First-principles data

Q: What does DFT-r2SCAN give for HgCd3O4 (space group Pmn21)?
A: The total magnetic moment per atom is 0.00 μ_B/atom.

Task: estimate the SCAN result for CeMoO4Cl (space group Pc).
Answer: total magnetic moment per atom 0.14 μ_B/atom

Task: estimate the DFT-r2SCAN result for Mg2MnPd6 (space group P4_2/mnm) (remark: the magnetic order is undecided).
Answer: total magnetic moment per atom 0.50 μ_B/atom

Task: estimate the DFT-r2SCAN result for Ba2Cu4Te4O11Cl4 (space group P-1).
Answer: total magnetic moment per atom 0.00 μ_B/atom

Task: estimate the DFT-r2SCAN result for ordered EuCd0.5Zn0.5 (space group P4/mmm).
Answer: total magnetic moment per atom 0.00 μ_B/atom

Q: What does r²SCAN+U give for tetragonal spinel ZnMn2O4?
A: The total magnetic moment per atom is 0.00 μ_B/atom.

Task: estimate the DFT-HSE06 result for Ag2GeO3 (space group P2_12_12_1).
Answer: total magnetic moment per atom 0.00 μ_B/atom

Q: What does DFT-r2SCAN give for BeO (space group P6_222)?
A: The total magnetic moment per atom is 0.00 μ_B/atom.

Q: What does r²SCAN+U give for Ni2PdO4 (space group Cmmm)?
A: The total magnetic moment per atom is 0.00 μ_B/atom.

Q: What does DFT-r2SCAN give for CaY7 (space group Fm-3m)?
A: The total magnetic moment per atom is 0.00 μ_B/atom.

Q: What does r²SCAN+rVV10 give for Ba3Cd2Sb2F4 (space group I4/mmm)?
A: The total magnetic moment per atom is 0.00 μ_B/atom.

Q: What does DFT-r2SCAN give for Hf3Co2Si3 (space group Cmcm)?
A: The total magnetic moment per atom is 0.16 μ_B/atom.

Q: What does DFT-r2SCAN give for Li2AuF6 (space group P4_2/mnm)?
A: The total magnetic moment per atom is 0.00 μ_B/atom.

Q: What does HSE06+D3 give for SrZnOTe (space group P6_3mc)?
A: The total magnetic moment per atom is 0.00 μ_B/atom.

Q: What does r²SCAN+rVV10 give for Sc2CoPt3Ag2 (space group Fmmm)?
A: The total magnetic moment per atom is 0.13 μ_B/atom.

Q: What does r²SCAN+rVV10 give for TlBa2PbO6 (space group C2/m)?
A: The total magnetic moment per atom is 0.00 μ_B/atom.

Q: What does optB88-vdW give for TaRhAuMn (space group I-4m2)?
A: The total magnetic moment per atom is 0.00 μ_B/atom.

Task: estimate the DFT-r2SCAN result for NiPd5Au6 (space group Immm).
Answer: total magnetic moment per atom 0.00 μ_B/atom

Q: What does r²SCAN+rVV10 give for HfSiTe (space group P4/nmm)?
A: The total magnetic moment per atom is 0.00 μ_B/atom.

Q: What does r²SCAN+U give for Cu3TiF8 (space group P1)?
A: The total magnetic moment per atom is 0.00 μ_B/atom.

Q: What does DFT-r2SCAN give for AcVO4 (space group Pnma)?
A: The total magnetic moment per atom is 0.00 μ_B/atom.

Q: What does DFT-HSE06 give for Sr2Cu2ZnO2S2 (space group I4/mmm)?
A: The total magnetic moment per atom is 0.00 μ_B/atom.

Q: What does DFT-r2SCAN give for Mn3GaSiTe6 (space group P31c) (remark: the magnetic order is undecided)?
A: The total magnetic moment per atom is 0.00 μ_B/atom.

Task: estimate the DFT-r2SCAN result for double perovskite Ba2LaIrO6 (space group R-3).
Answer: total magnetic moment per atom 0.20 μ_B/atom